Calculated properties

Within DFT-r2SCAN, La2ZnIn3 (space group Pmm2) is found to have a formation enthalpy of -0.6 eV/atom.
Within r2SCAN+U, FeCrV2O8 (space group No. 12) is found to have a volume of 12 Å³ per atom.
Hf5MoCo4 (space group No. 123) (+4.5% shear strain between [100] and [001]) was studied in v2-sregTM, where its net magnetization equals 0.3 μB per atom.
Within DFT-r2SCAN, the point defect Mg(Ta) in glassy Ta2O5 (mean over sites) (remark: the same calculation in HSE06 failed its lab check; a learned potential made the glass) is found to have a (-1/-2) charge transition level above the VBM of 1.55 eV, a (-2/-3) charge transition level above the VBM of 0.87 eV and a (-1/-3) charge transition level above the VBM of 1.21 eV.
Within DFT-r2SCAN, MnCl2 (space group P-3m1) is found to have a maximum local moment m_max of 4.45 μB, a spontaneous magnetization of 0.00 T and a magnetic energy difference ΔE = E_other − E_FM (lowest-energy other order) of -2 meV per magnetic atom.
Within r2SCAN with HSE06 band edges, the point defect Zn(In) in stannite CuZn2InS4 (space group No. 121) (remark: further charges may be stable) is found to have a ZPL (e⁻ capture at q = 0) of 1.66 eV, a relaxation energy for electron capture in charge state 0 of 0.11 eV, an emission peak energy for radiative electron capture in charge state 0 of 1.55 eV and a photoluminescence linewidth at room temperature for recombination of a conduction-band electron with the defect in charge state 0 of 0.18 eV.
Li4MnNbW2O12 (space group P1) was studied in r2SCAN+U shifted to the HSE06 gap, where its static refractive index n(0) equals 2.21, its ε_∞ equals 4.89, its 589 nm refractive index equals 2.32, its double refraction at long wavelengths equals 0.082, its birefringence (λ = 589 nm) equals 0.126 and its threshold energy for direct absorption of 1 per micrometer equals 2.82 eV.
Within DFT-r2SCAN, TlKHgTe (space group No. 216) is found to have a computed band gap of 1.5 eV.